First-principles data

Within DFT-PBEsol, tetragonal TaSbSe5 (space group I4mm) is found to have a volume of the unit cell of 625.0 Å³, a number of atoms in the cell of 14 and a volume per atom of 44.64 Å³.

Within DFT-r2SCAN, orthorhombic CaZnSn2 intermetallic (space group Cmcm) is found to have a volume of the unit cell (16 atoms) of 394.7 Å³ and a volume per atom of 24.67 Å³.

Within DFT-HSE06, tetragonal Ba4Hg intermetallic (space group I4/m) is found to have a volume of the unit cell of 536.0 Å³, a number of formula units Z of 2 and a volume per atom of 53.60 Å³.

Within DFT-PBEsol, monoclinic tantalum zirconium tungsten carbide (TaZrW2C4) (space group P2/m) is found to have a volume of the unit cell (Z = 1) of 87.21 Å³.

Zn4Se3S (space group Pm-3m) was studied in DFT-PBE, where its volume of the unit cell equals 149.5 Å³ and its number of formula units Z equals 1.

Within rMS-RPBEl, ZnCd2HgSe4 (space group Pmm2) is found to have a volume of the unit cell of 224.6 Å³ and a number of formula units Z of 1.

monoclinic hafnium molybdenum oxide (HfMoO4) (space group P2/c) was studied in r2SCAN0, where its volume of the unit cell (12 atoms) equals 140.6 Å³ and its volume per atom equals 11.72 Å³.

tetragonal Ba4Mg3Li intermetallic (space group P4/mmm) was studied in DFT-r2SCAN, where its volume of the unit cell (8 atoms) equals 340.7 Å³.

Within GFN1-xTB (tight binding), tetragonal tungsten selenide (W5Se2) (space group I4/mmm) (remark: doubtful: it relaxed to a cell whose proportions differ from the given one's by over 8%) is found to have a volume of the unit cell (Z = 2) of 251.1 Å³.

Within DFT-r2SCAN, Cs5CuO2Te (space group P4/mmm) is found to have a volume of the unit cell of 342.6 Å³ and a number of formula units Z of 1.

Within DFT-PBEsol, orthorhombic titanium cobalt nickel silicide (Ti3Co2NiSi3) (space group Amm2) is found to have a volume of the unit cell (18 atoms) of 227.5 Å³.

monoclinic carbon dioxide (space group P21/c) was studied in CHGNet 0.3.0+D3(BJ) (machine-learned potential), where its volume of the unit cell equals 624.6 Å³, its number of atoms in the cell equals 72 and its volume per atom equals 8.676 Å³.

Within DFT-r2SCAN, K2MgH4 (space group I4/mmm) is found to have a volume of the unit cell (14 atoms) of 274.7 Å³.

AgCu3Ga3 (space group I4mm) was studied in r2SCAN+SOC, where its volume of the unit cell equals 198.9 Å³ and its number of formula units Z equals 2.

orthorhombic scandium iron oxide (Sc3FeO6) (space group Cmc21) was studied in PET-OMat-S (machine-learned potential) (remark: not the ground state), where its volume of the unit cell equals 455.8 Å³, its number of formula units Z equals 4 and its volume per atom equals 11.40 Å³.

triclinic AuGe2BO6 (space group P-1) was studied in DFT-r2SCAN, where its volume of the unit cell (60 atoms) equals 669.6 Å³.

Within BEEF-vdW, tetragonal iridium monoboride (space group I41md) is found to have a volume of the unit cell of 86.54 Å³ and a number of atoms in the cell of 8.

Within DFT-PBE, orthorhombic BaI2 (space group Pnma) is found to have a volume of the unit cell of 531.8 Å³, a number of formula units Z of 4 and a volume per atom of 44.32 Å³.

monoclinic KLiMnAs2O6 (space group P21) was studied in r2SCANh, where its volume of the unit cell equals 352.2 Å³, its number of formula units Z equals 2 and its volume per atom equals 16.01 Å³.

Within MACE-MPA-0 (machine-learned potential), Ag9Zn2 (space group C2/m) is found to have a volume of the unit cell of 383.3 Å³ and a number of formula units Z of 2.

rock-salt RbI (space group Fm-3m) was studied in SCAN, where its volume of the unit cell (8 atoms) equals 398.6 Å³.

orthorhombic CaZrO3 (space group Pnma) was studied in DFT-r2SCAN, where its volume of the unit cell (20 atoms) equals 257.8 Å³.

tetragonal SnPb2CGe2 (space group I-4m2) was studied in r2SCAN+rVV10, where its volume of the unit cell (Z = 2) equals 310.7 Å³.

Within DFT-HSE06, monoclinic Rb2CaZn2Se3S (space group Cm) is found to have a volume of the unit cell (18 atoms) of 501.9 Å³.

Within DFT-PBEsol, tetragonal Ta2RuAl intermetallic (space group I4/mmm) is found to have a volume of the unit cell (Z = 2) of 126.0 Å³.

Within GFN1-xTB (tight binding), monoclinic SnGeSi (space group Cm) is found to have a volume of the unit cell of 618.6 Å³ and a number of formula units Z of 8.

Within DFT-r2SCAN, Y5AlS4 (space group I4/m) is found to have a volume of the unit cell (Z = 2) of 448.8 Å³.

Within DFT-r2SCAN, Ti2RuO (space group Cmcm) is found to have a volume of the unit cell of 205.1 Å³ and a number of atoms in the cell of 16.

Sn2PtSe6 (space group P-31m) was studied in r2SCAN+rVV10, where its volume of the unit cell (9 atoms) equals 227.4 Å³.

Within r2SCAN+rVV10, tetragonal sodium bismuth iron oxide (NaBiFe2O5) (space group P4/mmm) is found to have a volume of the unit cell (9 atoms) of 112.5 Å³.

Within r2SCAN+rVV10, rhombohedral phosphorus(III) fluoride (space group R3m) is found to have a volume of the unit cell (hexagonal axes, Z = 3) of 201.6 Å³ and a volume per atom of 16.80 Å³.

Within r2SCAN+rVV10, orthorhombic magnesium ruthenium bromide (MgRuBr4) (space group Fdd2) is found to have a volume of the unit cell (48 atoms) of 1127 Å³.